BLYP gives CoZnO2 (space group Cm) a unit cell volume of 301.5 Å³, a number of formula units Z of 6 and a volume per atom of 12.56 Å³.
HSE06+D3 gives CuHg2AlTe4 (space group Pmn21) a unit cell volume of 473.8 Å³, a number of atoms in the cell of 16 and a volume per atom of 29.61 Å³.
r2SCAN predicts that HfZrNbN3 (space group I4mm) has a unit cell volume of 138.1 Å³ and a number of formula units Z of 2.
r2SCAN gives Si3P2 (space group P3m1) a cell volume (Z = 2) of 212.5 Å³.
SevenNet-0+D3(BJ) (machine-learned potential) predicts that NaAuClI (space group Pmm2) (remark: doubtful: it relaxed to a cell whose proportions differ from the given one's by over 8%) has a cell volume V of 102.3 Å³ and a number of formula units Z of 1.
r2SCAN+U+rVV10 predicts that sodium tetrachloroferrate (NaFeCl4) (space group P21/c) has a unit-cell volume of 272.3 Å³ and a number of formula units Z of 2.
r2SCAN predicts that Mg2HgCd (space group Fm-3m) has a unit cell volume of 328.0 Å³, a number of atoms in the cell of 16 and a volume per atom of 20.50 Å³.
r2SCAN+D3(BJ) predicts that Sc2SbAsSe4Te2 (space group Pm) has a cell volume of 260.6 Å³, a number of formula units Z of 1 and a volume per atom of 26.06 Å³.
PBE+D3(BJ) gives Mg2PBr (space group R3m) a unit-cell volume (hexagonal axes) of 317.6 Å³, a number of atoms in the cell of 12 and a volume per atom of 26.47 Å³.
MACE-MPA-0 (machine-learned potential) gives Ag2HgSiSe4 (space group Pmn21) a conventional cell volume of 430.0 Å³ and a number of formula units Z of 2.
PET-OMat-S (machine-learned potential) gives PbMoSe4 (space group P-1) (remark: doubtful: it relaxed to a cell whose proportions differ from the given one's by over 8%) a volume of the conventional unit cell (Z = 2) of 326.1 Å³.
AM05 gives Sr4Sb2Se (space group I4/mmm) a unit cell volume of 533.6 Å³, a number of atoms in the cell of 14 and a volume per atom of 38.11 Å³.
r2SCAN+D3(BJ) predicts that HfMo2Se8 (space group P-3m1) has a cell volume (Z = 1) of 311.5 Å³.
PBEsol predicts that CoPtNi (space group P3m1) has a volume of the conventional unit cell (Z = 1) of 36.89 Å³ and a volume per atom of 12.30 Å³.
r2SCAN+rVV10 gives In6Te5 (space group R-3m) a unit cell volume (hexagonal axes, Z = 3) of 1050 Å³.
r2SCAN gives LaIn2 (space group Imma) a volume of the unit cell (12 atoms) of 341.4 Å³.